Q: What does r2SCAN shifted to the HSE06 gap give for SrCu$_{4}$S$_{3}$ (Cmcm, no. 63)?
A: The a-axis refractive index at 589 nm is 3.23, the refractive index n$_{b}$ at 589 nm is 3.17 and the refractive index n in the crystallographic c direction at λ = 589 nm is 3.01.

Q: What does r2SCAN with HSE06 band edges give for a F substitutional on O (FO) in BaAl$_{2}$Sb$_{2}$O$_{7}$ (R32, no. 155) (Wyckoff site 3b, x = 0, y = 0, z = 0.5, growth conditions minimizing the defect formation energy)?
A: The ΔH$_{f}$ (E$_{F}$ = E$_{VBM}$ + E$_{g}$/2) is 1.11 eV.

Q: What does HSE give for IrAsP (P2$_{1}$, no. 4)?
A: The theoretical bandgap energy is 1.21 eV.

Q: What does r²SCAN give for CaPdAuSi$_{2}$ (I$\bar{4}$m2, no. 119)?
A: The average QTAIM charge of Ca is 1.43 e, the average QTAIM charge of Pd is -0.69 e, the average QTAIM charge of Au is -1.04 e and the average QTAIM charge of Si is 0.15 e.

Task: estimate the r²SCAN result for Mn2RhPt (I4/mmm).
Answer: plasma frequency 3.74 eV, rms electron group velocity at E$_{F}$ 2.63 ×10⁵ m/s, electrical resistivity times electron MFP 10.4 ×10⁻¹⁶ Ω m², lowest plasma frequency ω$_{p}$ 3.14 eV, ħω_p (max) 4.01 eV and ρ$_{0λ}$ along the best axis 9.11 ×10⁻¹⁶ Ω m²

Task: estimate the r²SCAN result for barium germanate (BaGeO$_{3}$) (P$\bar{1}$, no. 2).
Answer: average QTAIM charge of Ba 1.64 e, average QTAIM charge of Ge 2.42 e and average QTAIM charge of O -1.35 e

Task: estimate the GLLB-SC result for Sr$_{2}$PdSe (R$\bar{3}$m, no. 166).
Answer: theoretical bandgap energy 2.01 eV

Q: What does HSE06 with spin–orbit coupling give for CB electrons in CuHg$_{2}$InS$_{4}$ (Pmn2$_{1}$, no. 31)?
A: The thermoelectric power (TEP) at 900 K with doping of 1e+18 per cubic centimetre is -332 μV/K and the thermoelectric power (TEP) at 900 K with doping of 1e+19 per cubic centimetre is -172 μV/K.

Task: estimate the r²SCAN result for Mg$_{2}$Nb$_{2}$O$_{7}$ (P$\bar{1}$, no. 2).
Answer: Pugh's ratio B/G 2.00, longitudinal sound velocity v$_{L}$ 5.84 km s⁻¹, shear-wave speed c$_{s}$ 3.20 km s⁻¹, average acoustic velocity 3.57 km s⁻¹, Debye temperature (Θ$_{D}$) 456 K and lower limit of lattice thermal conductivity 1.3 W/mK

Task: estimate the r²SCAN result for KCuCoSe3 (P21/m).
Answer: partial DOS of Cu 3d states at E$_{F}$ per eV and Cu atom 0.49, partial DOS of Co 3d states at E$_{F}$ per eV and Co atom 0.78 and partial DOS of Se 4p states at E$_{F}$ per eV and Se atom 0.54

Q: What does HSE give for Hf4SnC3 (P63/mmc)?
A: The theoretical bandgap energy is 0.00 eV.

Q: What does r²SCAN give for Zr$_{2}$AgIn$_{5}$ (Pbam, no. 55)?
A: The L* (CIELAB colour) is 81, the a* value is -3, the CIELAB b* is 2 and the metric chroma C*$_{ab}$ is 4.

Task: estimate the GFN1-xTB (tight binding) result for In3AlNAs3 (Pmm2) (at 2 GPa) (remark: doubtful: it relaxed to a cell whose proportions differ from the given one's by over 8%).
Answer: volume 21.5 Å³ per atom

Task: estimate the r²SCAN result for ScIrSi$_{3}$ (I4mm, no. 107).
Answer: plasma frequency 4.01 eV, rms electron group velocity at E$_{F}$ 6.17 ×10⁵ m/s, electrical resistivity times electron MFP 19.8 ×10⁻¹⁶ Ω m², lowest plasma frequency ω$_{p}$ 3.85 eV, ħω_p (max) 4.09 eV and ρ$_{0λ}$ along the best axis 18.7 ×10⁻¹⁶ Ω m²

Q: What does HSE06 with spin–orbit coupling give for CB electrons in Ca[B(OH)$_{4}$]$_{2}$·2H$_{2}$O (P2/c, no. 13)?
A: The thermoelectric power (TEP) at 900 K with doping of 1e+18 per cubic centimetre is -559 μV/K, the thermoelectric power (TEP) at 900 K with doping of 1e+19 per cubic centimetre is -362 μV/K and the thermoelectric power (TEP) at 900 K with doping of 1e+20 per cubic centimetre is -176 μV/K.

Q: What does r2SCAN+rVV10 give for C$_{13}$H$_{11}$N$_{3}$O$_{3}$S (C2, no. 5)?
A: The volume is 9.7 Å³ per atom.

Q: What does r2SCAN with HSE06 band edges give for a Cl substitutional on F (ClF) in alpha-PbO2-type magnesium fluoride (growth conditions most conducive to defect formation)?
A: The ΔH$_{f}$ (E$_{F}$ = E$_{VBM}$ + E$_{g}$/2) is 1.27 eV.

Task: estimate the r2SCAN+rVV10 result for C$_{13}$H$_{21}$NO$_{4}$S (C2, no. 5).
Answer: occupation n_2p per N atom 3.6, mean energy of the filled nitrogen 2p states measured from the valence band edge -4.35 eV, occupation n_3p per S atom 1.6 and mean energy of the filled sulfur 3p states measured from the valence band edge -6.74 eV

Task: estimate the r²SCAN result for Zr$_{6}$Bi$_{2}$P (P$\bar{6}$2m, no. 189).
Answer: occupation n_4d per Zr atom 3.2, band center ε_4d − E$_{F}$ of occupied Zr states -1.98 eV, occupation n_6s per Bi atom 1.6, band center ε_6s − E$_{F}$ of occupied Bi states -12.02 eV, occupation n_6p per Bi atom 3.6 and band center ε_6p − E$_{F}$ of occupied Bi states -3.77 eV

Task: estimate the r2SCAN+rVV10 result for SrLa$_{2}$MgN (P4/mmm, no. 123).
Answer: volume 28.4 Å³ per atom

Q: What does r²SCAN give for Hf$_{4}$C$_{2}$O (C2/m, no. 12)?
A: The d$_{NN}$(Hf–C) is 2.24 Å and the d$_{NN}$(Hf–O) is 2.30 Å.

Q: What does r2SCAN+rVV10 give for Rb$_{3}$Pr$_{2}$TbS$_{6}$ (C2/m, no. 12) (remark: 4f levels left out)?
A: The ΔE$_{hull}$ is 4 meV per atom and the mass density is 4.28 g cm⁻³.

Task: estimate the r2SCAN with HSE06 band edges result for interstitial Re (Re$_\text{i}$) in LiBa$_{2}$ReN$_{4}$ (P2$_{1}$/m, no. 11).
Answer: (2+/+) thermodynamic transition level below the conduction band edge 1.17 eV

Task: estimate the r²SCAN result for YNi$_{4}$Si (Cmmm, no. 65).
Answer: interband imaginary permittivity ε″ at 3 eV 9.0 and interband imaginary permittivity ε″ at 5 eV 5.9